DFT results

Within DFT-r2SCAN, CoRhGe2 (C2/m) (remark: the magnetic order is undecided) is found to have a maximum local magnetic moment of 0.52 Bohr magnetons, a magnetization of 0.00 T, an abs((N_↑ − N_↓)/(N_↑ + N_↓)) at EF of 0.00 % and a lowest energy among non-FM spin configurations, referenced to FM of -3 meV per magnetic atom.
Within DFT-r2SCAN, Mg4SnBiN (Cmcm) is found to have a V/N of 20 A^3/atom.
SnZnRb2Te4 (I-42m, #121) (-1.5% uniaxial strain along [001], other dimensions held) was studied in DFT-HSE06, where its theoretical lowest direct bandgap equals 1.923 eV, its directional harmonic mean hole mass ⟨1/mh*⟩⁻¹ equals 0.675 m_0, its strain energy Es equals 1.344 meV/atom and its σ (uniaxial, tension positive) equals -0.745 GPa.
Within DFT-HSE06, ZnDy2S4 (Pnma, #62) (remark: 4f levels left out) is found to have a theoretical Eg^dir of 3.32 eV.